Computed values

Crystal; Functional; Stark shift of the band gap [meV]
H|Ge2Si2|CN at −1% strain with 14.5×10¹² holes per cm²; our DFT code (LDA, rigid bands); 104
Cl/Si3/Br (strain −1.5%, 2E13 holes/cm²); VASP (PBE, rigid bands); -34